Simulation summary

| Crystal | Symmetry | Functional | Result |
|---|---|---|---|
| AlGaP₂ | P2/m | PET-MAD-S 1.6 (machine-learned potential) | conventional cell volume 166.5 Å³; number of atoms in the cell 8 |
| Pb₂Sb₃O₉Br | R-3 | HSE06+D3 | unit cell volume (hexagonal axes) 1475 Å³; number of atoms in the cell 90 |
| Cu₇Li₉Te₈ | F-43m | r2SCAN+rVV10 | unit cell volume 1807 Å³; number of formula units Z 4 |
| AlAgTe₂ | Fdd2 | PET-OMat-S (machine-learned potential) | unit cell volume 1007 Å³; number of formula units Z 8 |